Crystal  Symmetry  Functional  Unit cell volume (Z = 4) [Å³]  Volume per atom [Å³]
Rb2CuI2Cl2  Cmce  r²SCAN+rVV10  918.1  32.79